DFT results

- PdAs2 (C2/c), at 300 K: r2SCAN κ_L along a in a single 100 nm grain 6.6 W/(m K), κ_L ∥ b (within one 100 nm grain) 12 W/(m K), intragrain lattice thermal conductivity along c for a grain size of 100 nm 14 W/(m K)
- tetragonal MgGaAlO4 (No. 91), calculated at 600 K: r2SCAN κ_L along a in a single 100 nm grain 6.3 W/(m K), κ_L ∥ b (within one 100 nm grain) 6.3 W/(m K), intragrain lattice thermal conductivity along c for a grain size of 100 nm 7.0 W/(m K)
- monoclinic CuCdGaS3 (No. 8), calculated at 600 K: r2SCAN κ_L along a in a single 100 nm grain 1.5 W/(m K), κ_L ∥ b (within one 100 nm grain) 2.1 W/(m K), intragrain lattice thermal conductivity along c for a grain size of 100 nm 1.4 W/(m K)
- Ca2FeN2 (C2/m), at 300 K: r2SCAN κ_L along a in a single 100 nm grain 6.0 W/(m K), κ_L ∥ b (within one 100 nm grain) 6.5 W/(m K), intragrain lattice thermal conductivity along c for a grain size of 100 nm 4.7 W/(m K)
- orthorhombic-I ZrO2, calculated at 600 K: r2SCAN κ_L along a in a single 100 nm grain 4.6 W/(m K), κ_L ∥ b (within one 100 nm grain) 4.2 W/(m K), intragrain lattice thermal conductivity along c for a grain size of 100 nm 3.4 W/(m K)
- tetragonal Be2GeSiAs4 (No. 82), calculated at 300 K: r2SCAN κ_L along a in a single 100 nm grain 17 W/(m K), κ_L ∥ b (within one 100 nm grain) 17 W/(m K), intragrain lattice thermal conductivity along c for a grain size of 100 nm 14 W/(m K)
- trigonal CoSnTeO6 (No. 163), calculated at 600 K: r²SCAN+U κ_L along a in a single 100 nm grain 3.4 W/(m K), κ_L ∥ b (within one 100 nm grain) 3.4 W/(m K), intragrain lattice thermal conductivity along c for a grain size of 100 nm 2.6 W/(m K)
- rhombohedral CaIn2TiO6 (No. 146), calculated at 300 K: r2SCAN κ_L along a in a single 100 nm grain 4.3 W/(m K), κ_L ∥ b (within one 100 nm grain) 4.3 W/(m K), intragrain lattice thermal conductivity along c for a grain size of 100 nm 4.1 W/(m K)
- Cu2MgF6 (Pnnm), at 300 K: r2SCAN κ_L along a in a single 100 nm grain 2.6 W/(m K), κ_L ∥ b (within one 100 nm grain) 3.1 W/(m K), intragrain lattice thermal conductivity along c for a grain size of 100 nm 4.8 W/(m K)
- SrBiCuOSe2 (P21/m), at 300 K: r2SCAN κ_L along a in a single 100 nm grain 0.73 W/(m K), κ_L ∥ b (within one 100 nm grain) 1.2 W/(m K), intragrain lattice thermal conductivity along c for a grain size of 100 nm 0.57 W/(m K)
- tetragonal Ta4Ir5Sb5 (No. 82), calculated at 300 K: r2SCAN κ_L along a in a single 100 nm grain 6.0 W/(m K), κ_L ∥ b (within one 100 nm grain) 6.0 W/(m K), intragrain lattice thermal conductivity along c for a grain size of 100 nm 6.5 W/(m K)
- rhombohedral LiGaGeO4 (No. 148), calculated at 600 K: r2SCAN κ_L along a in a single 100 nm grain 2.2 W/(m K), κ_L ∥ b (within one 100 nm grain) 2.2 W/(m K), intragrain lattice thermal conductivity along c for a grain size of 100 nm 3.0 W/(m K)
- NaAl(PO4)F (C2/c), at 300 K: r2SCAN κ_L along a in a single 100 nm grain 4.3 W/(m K), κ_L ∥ b (within one 100 nm grain) 4.7 W/(m K), intragrain lattice thermal conductivity along c for a grain size of 100 nm 4.1 W/(m K)
- triclinic Sb2S3 (No. 2), calculated at 300 K: r²SCAN+rVV10 κ_L along a in a single 100 nm grain 0.71 W/(m K), κ_L ∥ b (within one 100 nm grain) 0.75 W/(m K), intragrain lattice thermal conductivity along c for a grain size of 100 nm 0.44 W/(m K)
- Mg2NbN3 (C2/c), at 300 K: r2SCAN κ_L along a in a single 100 nm grain 13 W/(m K), κ_L ∥ b (within one 100 nm grain) 6.9 W/(m K), intragrain lattice thermal conductivity along c for a grain size of 100 nm 14 W/(m K)
- monoclinic Ba2Ni3O8 (No. 12), calculated at 300 K: r²SCAN+U κ_L along a in a single 100 nm grain 4.2 W/(m K), κ_L ∥ b (within one 100 nm grain) 5.9 W/(m K), intragrain lattice thermal conductivity along c for a grain size of 100 nm 7.2 W/(m K)
- ZnGaAsS (R3m), at 600 K: r2SCAN κ_L along a in a single 100 nm grain 4.9 W/(m K), κ_L ∥ b (within one 100 nm grain) 4.9 W/(m K), intragrain lattice thermal conductivity along c for a grain size of 100 nm 4.6 W/(m K)
- trigonal LaCuZnP2 (No. 156), calculated at 600 K: r2SCAN κ_L along a in a single 100 nm grain 2.3 W/(m K), κ_L ∥ b (within one 100 nm grain) 2.3 W/(m K), intragrain lattice thermal conductivity along c for a grain size of 100 nm 1.1 W/(m K)
- BaPtH4 (Immm), at 300 K: r2SCAN κ_L along a in a single 100 nm grain 3.2 W/(m K), κ_L ∥ b (within one 100 nm grain) 4.2 W/(m K), intragrain lattice thermal conductivity along c for a grain size of 100 nm 3.9 W/(m K)
- tetragonal MgZrPt2Sb2 (No. 122), calculated at 600 K: r2SCAN κ_L along a in a single 100 nm grain 2.6 W/(m K), κ_L ∥ b (within one 100 nm grain) 2.6 W/(m K), intragrain lattice thermal conductivity along c for a grain size of 100 nm 2.5 W/(m K)
- Ba2Mg3H10 (C2/m), at 300 K: r2SCAN κ_L along a in a single 100 nm grain 2.4 W/(m K), κ_L ∥ b (within one 100 nm grain) 3.8 W/(m K), intragrain lattice thermal conductivity along c for a grain size of 100 nm 1.9 W/(m K)
- Cu2SiSeS2 (Imm2), at 300 K: r2SCAN κ_L along a in a single 100 nm grain 3.3 W/(m K), κ_L ∥ b (within one 100 nm grain) 1.9 W/(m K), intragrain lattice thermal conductivity along c for a grain size of 100 nm 1.7 W/(m K)
- PrY3S6 (P21/m), at 300 K: r2SCAN κ_L along a in a single 100 nm grain 1.6 W/(m K), κ_L ∥ b (within one 100 nm grain) 3.5 W/(m K), intragrain lattice thermal conductivity along c for a grain size of 100 nm 2.1 W/(m K)
- tetragonal FeGa2S4 (No. 121), calculated at 300 K: r2SCAN κ_L along a in a single 100 nm grain 8.1 W/(m K), κ_L ∥ b (within one 100 nm grain) 8.1 W/(m K), intragrain lattice thermal conductivity along c for a grain size of 100 nm 5.5 W/(m K)